DFT results

## SrCuGe in P63/mmc
PBEsol results
unit cell volume: 136.2 Å³
number of formula units Z: 2

## ordered HgS$_{0.5}$Se$_{0.5}$ in P3m1
Stillinger-Weber (force field) results
unit cell volume (4 atoms): 106.3 Å³
volume per atom: 26.57 Å³

## Ge1 O8 Si1 Zr2 in Imm2
PBE results
unit cell volume (48 atoms): 526.7 Å³
volume per atom: 10.97 Å³

## ordered Hf$_{0.25}$Zr$_{0.75}$Si in Pm
PET-MAD-S 1.6 (machine-learned potential) results
unit cell volume: 140.0 Å³
number of atoms in the cell: 8
volume per atom: 17.50 Å³

## fcc copper
GFN1-xTB (tight binding) results
unit cell volume (4 atoms): 55.84 Å³

## elemental antimony (Sb) in I4$_{1}$/amd
LDA results
unit cell volume: 111.2 Å³
number of atoms in the cell: 4

## Bi1 Na1 Te2 in R$\bar{3}$m
PBE results
unit cell volume (hexagonal axes): 404.0 Å³
number of formula units Z: 3

## Nb1 S2 Se3 Sn3 in P3m1
rVV10 results
unit cell volume (9 atoms): 227.6 Å³
volume per atom: 25.29 Å³

## Cl1 Cu2 I3 Zn1 in Cm
PET-OMat-S+D3(BJ) (machine-learned potential) results
unit cell volume: 388.3 Å³
number of formula units Z: 2

## Ca6Mg5Sn in Cmmm
r2SCAN results
unit cell volume (Z = 2): 727.9 Å³
volume per atom: 30.33 Å³

## Co1 Ni1 Zr4 in I422
PBEsol results
unit cell volume: 211.2 Å³
number of atoms in the cell: 12
volume per atom: 17.60 Å³

## Ca6 Hg3 Pt1 in Immm
r2SCAN results
unit cell volume (Z = 4): 1147 Å³
volume per atom: 28.67 Å³